Computed values

Crystal	Space group	System	Method	Remark	Result
hexagonal Sc₃P₂Se	P6₃/mmc, hexagonal	-	r2SCAN meta-GGA	-	λ_dip (reflectance) 650 nm; R at the reflectance dip 30 %
BiIrSe	P213	-	r2SCAN meta-GGA	-	K0 128 GPa
monoclinic BiCu₆S₆	Cm, monoclinic	-	r2SCAN meta-GGA	-	formation enthalpy -0.25 eV per atom
cubic copper	Im3̄m, cubic	-	HSE03	-	DOS near EF (about ±0.2 eV) 0.257 states/eV per atom; mean carrier speed at the Fermi energy 13.39 10⁵ m/s; structural energy difference ΔE relative to the fcc phase 45.65 meV per atom
orthorhombic Cs₂ZnTiS₄	Fddd, orthorhombic	-	r2SCAN+rVV10	-	hole effective mass along [100] 1.3 m0; effective mass of holes in the b direction 2.1 m0
monoclinic Na₂Mn(CO₃)(PO₄)	P2₁/m, monoclinic	-	r2SCAN + spin-orbit coupling	-	MCA constant 0.37 MJ/m³; E_MCA 0.35 meV per magnetic atom; magnetic anisotropy field HK 3.0 T; magnetic hardness parameter √(K/(μ₀M_s²)) 2.21; theoretical (BH)_max 19 kJ/m³; total spin magnetisation (μ₀M_spin) 0.31 T
tetragonal ordered TiIn₀.₈Ga₀.₂	P4/mmm, tetragonal	-	r2SCAN meta-GGA	-	volume 18.4 Å3/atom
monoclinic Sc₅Pt₂Ga₅	C2/m, monoclinic	-	r2SCAN meta-GGA	-	Drude plasma frequency 2.56 eV; rms Fermi velocity ⟨v_F²⟩^(1/2) 3.13 ×10⁵ m/s; λ × ρ0 25.3 ×10⁻¹⁶ Ω m²; lowest plasma frequency ωp 2.21 eV; largest principal value of ωp 3.07 eV; resistivity scaling figure of merit ρλ for the best axis 18.0 ×10⁻¹⁶ Ω m²
monoclinic Sr₂Co(OH)₆	P2₁/c, monoclinic	-	r2SCAN+U shifted to the HSE06 gap	-	direct absorption edge (α = 1 μm⁻¹) 5.70 eV; theoretical E_onset − Eg 0.96 eV; direct absorption edge (α = 10 μm⁻¹) 6.19 eV; direct optical absorption coefficient α at λ = 589 nm 0.00 per μm; ideal solar cell efficiency for a 0.5 μm thick absorber with direct absorption only 0.0 %
tetragonal LaMg₂Sn	P4/mmm, tetragonal	-	r2SCAN meta-GGA	-	interband ε2 at 0.5 eV 24; interband ε2 at 0.75 eV 27; interband ε2 at 1 eV 25; interband ε2 at 1.25 eV 21; interband ε2 at 1.5 eV 20; interband ε2 at 2 eV 25
Li4Zn2SnGe	P-4m2	-	r2SCAN meta-GGA	-	formation enthalpy -0.35 eV per atom
tetragonal MnFe₂IrB₂	I4₁md, tetragonal	-	r2SCAN meta-GGA	-	K0 227 GPa
monoclinic Ag₂In₂GeSe₆	Cc, monoclinic	-	r2SCAN + spin-orbit coupling	The undoped crystal's own electrons and holes change the coefficient by 10 μV/K or more up to 10¹⁹ per cm³ at 900 K, and the second set's often at heavier doping and lower temperature too. Those values, of which some even have their sign reversed, hang on the gap, and on giving electrons and holes the same relaxation time. r2SCAN usually makes a gap too narrow. HSE06 gives these bands a gap of 1.34 eV	intrinsic Seebeck coefficient along the direction of highest electrical conductivity at 600 K -577 μV K⁻¹; intrinsic Seebeck coefficient along the direction of highest electrical conductivity at 900 K -427 μV K⁻¹; Seebeck coeff. (intrinsic, 2nd most conductive direction, 600 K) -590 μV K⁻¹; Seebeck coeff. (intrinsic, 2nd most conductive direction, 900 K) -407 μV K⁻¹; Seebeck coefficient S of the undoped material at 600 K along the principal axis of lowest conductivity -500 μV K⁻¹; Seebeck coefficient S of the undoped material at 900 K along the principal axis of lowest conductivity -358 μV K⁻¹
monoclinic Ge₃As₂P	C2/m, monoclinic	-	r2SCAN + spin-orbit coupling	The undoped crystal's own electrons and holes change the coefficient by 10 μV/K or more up to 10¹⁸ per cm³ at 600 K and up to 10¹⁹ at 900 K, and the second set's often at heavier doping and lower temperature too. Those values hang on the gap, and on giving electrons and holes the same relaxation time. r2SCAN usually makes a gap too narrow. HSE06 gives these bands a gap of 0.98 eV	intrinsic electrical conductivity in the most conductive direction divided by the relaxation time at 600 K 0.018 ×10¹⁸ per Ω m s; intrinsic electrical conductivity in the most conductive direction divided by the relaxation time at 900 K 0.29 ×10¹⁸ per Ω m s; electrical conductivity divided by relaxation time (undoped, second-best conducting axis, 600 K) 0.011 ×10¹⁸ per Ω m s; electrical conductivity divided by relaxation time (undoped, second-best conducting axis, 900 K) 0.21 ×10¹⁸ per Ω m s; undoped σ/τ along the least conducting axis at 600 K 0.0081 ×10¹⁸ per Ω m s; undoped σ/τ along the least conducting axis at 900 K 0.12 ×10¹⁸ per Ω m s
orthorhombic Y₁₂Co₅Ag	Immm, orthorhombic	-	r2SCAN meta-GGA	-	volume 24.6 Å3/atom
tetragonal Na₂InGaSe₄	I4̄, tetragonal	at 1 GPa	GGA-PBEsol	doubtful: it relaxed to a cell whose proportions differ from the given one's by over 8%	lowest Γ-point phonon frequency excluding acoustic modes (imaginary reported as negative) 46.60 1/cm
CeIr3Si2	Imma	-	r2SCAN meta-GGA	-	Drude plasma frequency 2.50 eV; rms Fermi velocity ⟨v_F²⟩^(1/2) 2.57 ×10⁵ m/s; λ × ρ0 30.9 ×10⁻¹⁶ Ω m²; lowest plasma frequency ωp 1.88 eV; largest principal value of ωp 3.40 eV; resistivity scaling figure of merit ρλ for the best axis 18.8 ×10⁻¹⁶ Ω m²
trigonal Li₂SrSe₂	P3̄m1, trigonal	-	SG4	-	C13 23.52 GPa; C33 76.43 GPa; C44 29.38 GPa; Poisson's ratio (Voigt–Reuss–Hill average) 0.220; longitudinal sound velocity vl (polycrystalline) 4.420 km/s; polycrystalline transverse sound velocity 2.649 km/s
Cmce Ba5Sb4(100) on Fm-3m BaSe(100)	-	-	r2SCAN+rVV10 with HSE06 band edges	-	valence band offset of Ba₅Sb₄ with respect to BaSe 1.49 eV; conduction band offset of Ba₅Sb₄ with respect to BaSe -0.463 eV
monoclinic Sr₃InP	C2/m, monoclinic	-	r2SCAN+rVV10	-	principal EFG component Vzz at the In site -6.90 ×10²¹ V/m²; In quadrupolar asymmetry parameter ηQ 0.01; absolute value of eQV_zz/h at the indium nucleus 129 MHz; maximum indium nuclear quadrupole resonance (NQR) frequency 21.5 MHz; principal EFG component Vzz at the P site -0.74 ×10²¹ V/m²; P quadrupolar asymmetry parameter ηQ 0.01
B2 ZrRu	Pm-3m	-	r2SCAN meta-GGA	-	closest Zr–Ru contact distance 2.82 angstrom
Na2SrAsH	P4/mmm	-	r2SCAN + spin-orbit coupling	-	r2SCAN gap with SOC 0.74 eV
tetragonal LiMgGaF₆(100) surface	P4₂nm, tetragonal	-	r2SCAN meta-GGA	-	surface energy σ 0.81 J m⁻²
tetragonal Zr₂TiRh₃	P4/mmm, tetragonal	-	r2SCAN meta-GGA	-	formation enthalpy -0.79 eV per atom